Simulation summary

Compound & Symmetry & Functional & CIELAB lightness L* & Colour parameter a* & CIELAB yellow-blue coordinate b* & C* value in CIELAB color space \\
\hline
Ru2TaSn & I4/mmm & r2SCAN meta-GGA & 76 & -1 & -6 & 6 \\
SrLa2YSe4 & P2/m & r2SCAN+rVV10 & 54 & 2 & 36 & 36 \\
ordered Mg0.75Zn0.25In3 & P4/mmm & r2SCAN meta-GGA & 97 & 0.00 & 0.00 & 1 \\
Ni2RhZnN & P4/mmm & r2SCAN meta-GGA & 73 & -4 & 16 & 16 \\
BaPtCuGa5 & Imm2 & r2SCAN meta-GGA & 84 & 0.00 & 3 & 3 \\
Ho3Rh9Sn3Si2 & P-62m & r2SCAN meta-GGA & 78 & -1 & 5 & 6 \\
Sc2ZnAl3 & P6_3/mmc & r2SCAN meta-GGA & 79 & 1 & 1 & 1 \\
Cu3Au-type Ni3Pt & - & r2SCAN meta-GGA & 87 & -1 & 1 & 1 \\
Sr4Pt3Cu & Pmm2 & r2SCAN meta-GGA & 71 & 0.00 & -2 & 2 \\
Cu3SbSe4 & I-42m & r2SCAN meta-GGA & 62 & 1 & -4 & 4 \\
La5Si3O & P63/mcm & r2SCAN meta-GGA & 72 & -4 & -3 & 5 \\
MgHfB4 & Immm & r2SCAN meta-GGA & 71 & 3 & -2 & 4 \\
YNiCu2Zn & Imm2 & r2SCAN meta-GGA & 82 & 0.00 & 3 & 3 \\
Y4AuPTe2 & P2/m & r2SCAN+rVV10 & 56 & 1 & -11 & 11 \\
Sc2Pd2Bi & P4/mbm & r2SCAN meta-GGA & 81 & 0.00 & 3 & 3 \\
Nb4SiC2 & Cmcm & r2SCAN meta-GGA & 80 & 1 & 6 & 6 \\
ZrIrSn & P-62c & r2SCAN meta-GGA & 77 & -2 & 5 & 5 \\
Ag4SF2 & P2_1/m & r2SCAN meta-GGA & 56 & 2 & -4 & 5 \\
IrPd3 & I4/mmm & r2SCAN meta-GGA & 90 & 0.00 & 3 & 3 \\
La3SbN & P63/mmc & r2SCAN+rVV10 & 60 & 7 & -5 & 8 \\
Zr2Rh2Al & Immm & r2SCAN meta-GGA & 74 & 7 & 1 & 7 \\
TcSi & P2_13 & r2SCAN meta-GGA & 75 & 0.00 & 3 & 3 \\
NdIrIn2 & Cmcm & r2SCAN meta-GGA & 77 & 3 & -1 & 3 \\
Nb2Ru5GeB2 & P4/mbm & r2SCAN meta-GGA & 79 & -2 & 2 & 3 \\
La2RhPt6B & R-3m & r2SCAN meta-GGA & 80 & -1 & 7 & 7 \\
PdIn & P2_13 & r2SCAN meta-GGA & 82 & -2 & 9 & 9 \\
CaMgZnIn & F-43m & r2SCAN meta-GGA & 90 & -5 & 16 & 17 \\
BaCu3 & R-3m & r2SCAN meta-GGA & 77 & 4 & -1 & 4 \\
Zr3Pd2Zn4 & Cccm & r2SCAN meta-GGA & 83 & 1 & 4 & 4 \\
YIn2Bi & P4/mmm & r2SCAN+rVV10 & 86 & 0.00 & 3 & 3 \\
Pt3Sb2S2 & I2_13 & r2SCAN meta-GGA & 76 & 0.00 & 8 & 8 \\
Ca3Pd2Au2 & C2/m & r2SCAN meta-GGA & 76 & 5 & 13 & 14 \\